First-principles data

Ir2Si3 [P63/mmc] by DFT-HSE06 → calculated energy band gap 0.00 eV
ZnC2S2O6F6 [R-3] by r2SCAN+rVV10 → O 2p electron count per atom (filled states) 4.9, band center ε_2p − E_VBM of occupied O states -2.96 eV, F 2p electron count per atom (filled states) 5.2, band center ε_2p − E_VBM of occupied F states -4.91 eV
TlYTe2 [R-3m] by r2SCAN+rVV10 → electron band mass 0.61 m0
ordered Sn0.5Ge0.5O2 [I41md] by DFT-r2SCAN → ab-plane effective electron mass 0.26 m0, electron m* (∥ c) 0.21 m0
cubic CdSe(110)/La2Zr2O7(110) by r2SCAN+rVV10 with HSE06 band edges → valence-band offset (film minus the substrate) 1.38 eV, conduction-band offset (film minus the substrate) -2.78 eV
Cu2MoCl6 [R3] by rVV10 → elastic stiffness coefficient c13 11.01 GPa, elastic stiffness coefficient c33 34.44 GPa, elastic stiffness coefficient c44 5.11 GPa, maximum spin magnetic moment on a single atom 1.649 μ_B, ν_VRH 0.374
La2Pd2O5 [P42/m], N on O's site, site 8k at 0.2 0.59 0.24 by r2SCAN with HSE06 band edges → ZPL (h⁺ capture at q = -1) 1.62 eV, relaxation energy E_rel (hole capture, initial charge -1) 0.47 eV, mean phonon energy of the q → q + 1 hole-capture transition with q = -1 43 meV, HR factor S, lower limit (h⁺ capture, charge state -1) 11.1, classical hole capture barrier from the configuration coordinate diagram (initial charge -1) 0.69 eV, PL peak position for radiative hole capture by the -1 charge state 1.14 eV
SrMg2Si2 [I4/mmm], (112) slab by DFT-r2SCAN → vacuum work function 3.79 eV
K3Np2PuTe6 [C2/m] by r2SCAN+rVV10 → energy above the ground-state hull 0.0 meV/atom, E_coh 4.06 eV/atom, ρ_calc 6.04 g/cm3, formation energy E_f calculated with spin–orbit coupling (SOC) -1.398 eV/atom
C6H4Ag2N8 [Pna21], O_N defect, 4a site (0.15, 0.28, 0.47), in equilibrium with the host's decomposition products by r2SCAN+rVV10 with HSE06 band edges → defect formation enthalpy with the Fermi energy at midgap 0.93 eV
ordered Hg0.5Zn0.5Se [R3m] by LAK → mean atomic volume 27.4 Å³/atom
Ag2ClF2 [Fddd] by r2SCAN shifted to the HSE06 gap → na(589 nm) 1.35, n (E ∥ b, λ = 589 nm) 1.85, nc(589 nm) 1.57